First-principles data

crystal  space group  theory  result
lanthanum rhodate  Imma, #74  r2SCAN  unit cell volume 249.4 Å³; number of formula units Z 4
Pt₅CsSbTe₂  Cmmm, #65  r2SCAN  unit cell volume 434.5 Å³; number of atoms in the cell 18
ZrGe₅N₈  R3̄m, #166  LDA  unit cell volume (hexagonal axes, Z = 3) 434.4 Å³
LiSbSe₂  P2₁/m, #11  PBE  unit cell volume (8 atoms) 198.0 Å³
WZn₃Cl₁₂  P3̄1m, #162  rev-vdW-DF2  unit cell volume 372.0 Å³; number of atoms in the cell 16
Heusler AlVMn₂  Fm3̄m, #225  PBEsol  unit cell volume (Z = 4) 189.3 Å³; volume per atom 11.83 Å³
Li3NbO4  C2/m  MACE-MPA-0 (machine-learned potential)  unit cell volume (16 atoms) 156.4 Å³
Ag₃Ti₂  Cmcm, #63  PET-OMat-S (machine-learned potential)  unit cell volume (Z = 4) 345.2 Å³
Sc₃Sb₂S  P3̄m1, #164  HSE06  unit cell volume (Z = 1) 134.6 Å³
tantalum pentoxide  Pmm2, #25  PBEsol  unit cell volume (14 atoms) 173.5 Å³; volume per atom 12.39 Å³
AuRb₂Br  R3̄m, #166  PBEsol  unit cell volume (hexagonal axes, 12 atoms) 485.9 Å³; volume per atom 40.49 Å³
Rb3Na(BO3)2  P-3m1  r2SCAN  unit cell volume 207.8 Å³; number of formula units Z 1
LaAl2Ge2  P-3m1  r2SCAN  unit cell volume (5 atoms) 112.4 Å³
ULiCsF₈  I4̄, #82  r2SCAN  unit cell volume (Z = 2) 390.9 Å³
Cd2STe  R3m  PBE  unit cell volume (hexagonal axes) 371.3 Å³; number of atoms in the cell 12
NpBa₂Rb₂O₆  C2/m, #12  r²SCAN+U  unit cell volume 486.9 Å³; number of formula units Z 2; volume per atom 22.13 Å³